DFT results

## orthorhombic intermetallic TiPdPt (space group Pnma, #62)
r2SCAN results
Pd quadrupolar coupling magnitude: 61.4 MHz
highest nuclear quadrupole resonance frequency of palladium: 17.7 MHz